Simulation summary

formula & space group & theory & remark & result \\
\hline
PbP₇ & P2₁/c, monoclinic & HSE06 + SOC & - & intrinsic carrier concentration at 600 K 7.7e+14 cm⁻³; intrinsic carrier concentration at 900 K 8.1e+16 cm⁻³ \\
Au₂P₃ & C2/m, monoclinic & r2SCAN + SOC & The undoped crystal's own electrons and holes change the coefficient by 10 μV/K or more up to 10²⁰ per cm³ at 300 K, up to 10²⁰ at 600 K and up to 10²⁰ at 900 K, and the second set's often at heavier doping and lower temperature too. Those values hang on the overlap, and on giving electrons and holes the same relaxation time. r2SCAN can close a real gap. HSE06 gives these bands no gap & intrinsic carrier concentration at 300 K 3.8e+19 cm⁻³; intrinsic carrier concentration at 600 K 4.9e+19 cm⁻³; intrinsic carrier concentration at 900 K 7e+19 cm⁻³ \\
InS (indium(II) sulfide) & P-6m2, hexagonal & r2SCAN + SOC & - & intrinsic carrier concentration at 900 K 1.3e+16 cm⁻³ \\
Ag2CdGeTe3Se & Cm & r2SCAN + SOC & The undoped crystal's own electrons and holes change the coefficient by 10 μV/K or more up to 10¹⁸ per cm³ at 300 K, up to 10¹⁹ at 600 K and up to 10²⁰ at 900 K, and the second set's often at heavier doping and lower temperature too. Those values, of which some even have their sign reversed, hang on the gap, and on giving electrons and holes the same relaxation time. r2SCAN usually makes a gap too narrow. HSE06 gives these bands a gap of 0.50 eV & intrinsic carrier concentration at 300 K 1.3e+17 cm⁻³; intrinsic carrier concentration at 600 K 2.4e+18 cm⁻³; intrinsic carrier concentration at 900 K 1.2e+19 cm⁻³ \\
ThGa₂ & I4₁/amd, tetragonal & HSE06 + SOC & - & intrinsic carrier concentration at 300 K 1.9e+19 cm⁻³; intrinsic carrier concentration at 600 K 7.5e+19 cm⁻³; intrinsic carrier concentration at 900 K 1.8e+20 cm⁻³ \\
CdP₄ (cadmium tetraphosphide) & P2₁/c, monoclinic & HSE06 + SOC & - & intrinsic carrier concentration at 600 K 1.6e+15 cm⁻³; intrinsic carrier concentration at 900 K 1e+17 cm⁻³ \\
Sr₃SnSe₄ & P4/mmm, tetragonal & HSE06 + SOC & - & intrinsic carrier concentration at 600 K 3.1e+15 cm⁻³; intrinsic carrier concentration at 900 K 1.2e+17 cm⁻³ \\
BaMgSi & Pnma, orthorhombic & HSE06 + SOC & - & intrinsic carrier concentration at 300 K 2.1e+16 cm⁻³; intrinsic carrier concentration at 600 K 2.1e+18 cm⁻³; intrinsic carrier concentration at 900 K 1.3e+19 cm⁻³ \\
Ta3N5 & Cmcm & r2SCAN + SOC & - & intrinsic carrier concentration at 900 K 5.3e+15 cm⁻³ \\
La₃BiO₄Se₃ & Amm2, orthorhombic & HSE06 + SOC & - & intrinsic carrier concentration at 900 K 1.5e+15 cm⁻³ \\
Cu2Ga2TeSe3 & C2 & r2SCAN + SOC & The undoped crystal's own electrons and holes change the coefficient by 10 μV/K or more up to 10¹⁸ per cm³ at 600 K and up to 10¹⁹ at 900 K, and the second set's often at heavier doping and lower temperature too. Those values, of which some even have their sign reversed, hang on the gap, and on giving electrons and holes the same relaxation time. r2SCAN usually makes a gap too narrow. HSE06 gives these bands a gap of 1.22 eV & intrinsic carrier concentration at 300 K 1.3e+14 cm⁻³; intrinsic carrier concentration at 600 K 7.3e+16 cm⁻³; intrinsic carrier concentration at 900 K 8.8e+17 cm⁻³ \\
BaAl2P2 & P21/c & r2SCAN + SOC & The undoped crystal's own electrons and holes change the coefficient by 10 μV/K or more up to 10¹⁸ per cm³ at 900 K, and the second set's often at heavier doping and lower temperature too. Those values hang on the gap, and on giving electrons and holes the same relaxation time. r2SCAN usually makes a gap too narrow. HSE06 gives these bands a gap of 1.56 eV & intrinsic carrier concentration at 600 K 8.4e+14 cm⁻³; intrinsic carrier concentration at 900 K 1.1e+17 cm⁻³ \\
SrSnTe₂ & P4/mmm, tetragonal & r2SCAN + SOC & The undoped crystal's own electrons and holes change the coefficient by 10 μV/K or more up to 10¹⁸ per cm³ at 600 K and up to 10¹⁹ at 900 K, and the second set's often at heavier doping and lower temperature too. Those values hang on the gap, and on giving electrons and holes the same relaxation time. r2SCAN usually makes a gap too narrow. HSE06 gives these bands a gap of 0.50 eV & intrinsic carrier concentration at 300 K 2.1e+15 cm⁻³; intrinsic carrier concentration at 600 K 2.2e+17 cm⁻³; intrinsic carrier concentration at 900 K 2e+18 cm⁻³ \\
Y₄C₇ & P2₁/c, monoclinic & r2SCAN + SOC & The undoped crystal's own electrons and holes change the coefficient by 10 μV/K or more up to 10¹⁹ per cm³ at 300 K, up to 10²⁰ at 600 K and up to 10²⁰ at 900 K, and the second set's often at heavier doping and lower temperature too. Those values, of which some even have their sign reversed, hang on the gap, and on giving electrons and holes the same relaxation time. r2SCAN usually makes a gap too narrow. HSE06 gives these bands a gap of 0.33 eV & intrinsic carrier concentration at 300 K 3.3e+18 cm⁻³; intrinsic carrier concentration at 600 K 1.5e+19 cm⁻³; intrinsic carrier concentration at 900 K 3.7e+19 cm⁻³ \\
ScSiTe₃ & P-31m, trigonal & r2SCAN + SOC & The undoped crystal's own electrons and holes change the coefficient by 10 μV/K or more up to 10¹⁸ per cm³ at 600 K and up to 10¹⁹ at 900 K, and the second set's often at heavier doping and lower temperature too. Those values hang on the gap, and on giving electrons and holes the same relaxation time. r2SCAN usually makes a gap too narrow. HSE06 gives these bands a gap of 0.97 eV & intrinsic carrier concentration at 300 K 2.2e+14 cm⁻³; intrinsic carrier concentration at 600 K 2.6e+17 cm⁻³; intrinsic carrier concentration at 900 K 3.8e+18 cm⁻³ \\
Ag₂CdSnTe₂Se₂ & Fmm2, orthorhombic & HSE06 + SOC & - & intrinsic carrier concentration at 300 K 2.3e+15 cm⁻³; intrinsic carrier concentration at 600 K 2.6e+17 cm⁻³; intrinsic carrier concentration at 900 K 1.9e+18 cm⁻³ \\
NaAlSi & P4/nmm, tetragonal & HSE06 + SOC & - & intrinsic carrier concentration at 300 K 1.7e+20 cm⁻³; intrinsic carrier concentration at 600 K 2.1e+20 cm⁻³; intrinsic carrier concentration at 900 K 2.6e+20 cm⁻³ \\
Be₂Ge₂As₃P & C2, monoclinic & r2SCAN + SOC & The undoped crystal's own electrons and holes change the coefficient by 10 μV/K or more up to 10¹⁸ per cm³ at 900 K, and the second set's often at heavier doping and lower temperature too. Those values hang on the gap, and on giving electrons and holes the same relaxation time. r2SCAN usually makes a gap too narrow. HSE06 gives these bands a gap of 1.24 eV & intrinsic carrier concentration at 600 K 7.7e+15 cm⁻³; intrinsic carrier concentration at 900 K 2.8e+17 cm⁻³ \\
BiAl₂Se₄ & P4/nnc, tetragonal & r2SCAN + SOC & - & intrinsic carrier concentration at 900 K 1.3e+16 cm⁻³ \\
Ca3Ga2P4 & C2/c & r2SCAN + SOC & - & intrinsic carrier concentration at 900 K 3.3e+16 cm⁻³ \\
Ag₂CuAsO₄ & P1, triclinic & r2SCAN + SOC & The undoped crystal's own electrons and holes change the coefficient by 10 μV/K or more up to 10¹⁸ per cm³ at 300 K, up to 10²⁰ at 600 K and up to 10²¹ at 900 K, and the second set's often at heavier doping and lower temperature too. Those values, of which some even have their sign reversed, hang on the gap, and on giving electrons and holes the same relaxation time. r2SCAN usually makes a gap too narrow. HSE06 gives these bands a gap of 1.07 eV & intrinsic carrier concentration at 300 K 2.7e+17 cm⁻³; intrinsic carrier concentration at 600 K 1.4e+19 cm⁻³; intrinsic carrier concentration at 900 K 6.4e+19 cm⁻³ \\
Ag2MgSiTe4 & I-42m & HSE06 + SOC & - & intrinsic carrier concentration at 600 K 1.2e+14 cm⁻³; intrinsic carrier concentration at 900 K 1.8e+16 cm⁻³ \\
BiSb₇Te₁₂ & C2/m, monoclinic & hybrid DFT (HSE06) & - & intrinsic carrier concentration at 300 K 1.5e+14 cm⁻³; intrinsic carrier concentration at 600 K 1e+17 cm⁻³; intrinsic carrier concentration at 900 K 1.8e+18 cm⁻³ \\
Cu₆TaVS₈ & P-4m2, tetragonal & r2SCAN + SOC & The undoped crystal's own electrons and holes change the coefficient by 10 μV/K or more up to 10¹⁸ per cm³ at 900 K, and the second set's often at heavier doping and lower temperature too. Those values hang on the gap, and on giving electrons and holes the same relaxation time. r2SCAN usually makes a gap too narrow. HSE06 gives these bands a gap of 2.14 eV & intrinsic carrier concentration at 600 K 1.1e+15 cm⁻³; intrinsic carrier concentration at 900 K 1.6e+17 cm⁻³ \\